First-principles data

formula, symmetry, method, remark, calculated minimum direct energy gap [eV]
rhombohedral CaZnCdSO6, R3, LDA, "doubtful: the cells may differ in a second way, such as a distortion that only some of them made, so their differences needn't come from the stated change", 2.389